First-principles data

Pd5Cu2Sb (I4/mmm) was studied in DFT-r2SCAN (remark: metallic, and in good metals electrons carry most of the heat), where its bulk over shear modulus equals 3.52, its longitudinal sound speed equals 4.58 km/s, its transverse sound speed equals 2.08 km/s, its mean sound speed equals 2.35 km/s, its Debye temperature equals 285 K and its minimum lattice thermal conductivity equals 0.81 W/(m K).

Mn4RhS8 (C2/m) was studied in DFT-r2SCAN, where its net magnetic moment equals 0.00 μB per atom.

Within DFT-r2SCAN, BaRhZn2 (R3m) (constrained to the BaRhCu2 lattice) is found to have a mean distance to the nearest neighbour of 2.656 Å and a mean distance from the Zn site to its 6 nearest neighbours of 2.553 Å.

D019 WCo3 (ε_biax = +3% in the (10-10) plane) was studied in CHGNet 0.3.0 (machine-learned potential), where its lowest optical phonon at the zone centre (negative if imaginary) equals 77.90 cm⁻¹.

The point defect Al_Ge in Ge(SeO3)2 (Pa-3) was studied in DFT-HSE06 (remark: further charges may be stable), where its transition level above valence band (+1/-1) equals 0.75 eV and its transition level below conduction band (+1/-1) equals 4.34 eV.

Within DFT-r2SCAN, MgPd2Zn (P4/mmm) is found to have a quadrupole coupling size (Pd) of 59.7 MHz, a highest NQR line (Pd) of 17.9 MHz, a field gradient Vzz (Zn) of -2.07 ×10²¹ V/m², a field gradient's asymmetry (Zn) of 0.00, a quadrupole coupling size (Zn) of 6.10 MHz and a highest NQR line (Zn) of 1.83 MHz.

the (110) CuGaGe surface (F-43m) (6.1 Å thick) was studied in HISS+SOC, where its calculated band gap equals 0.00 eV.

Within DFT-r2SCAN, Zr2NiAsP (P6_3/mmc) is found to have a bulk modulus of 159 GPa.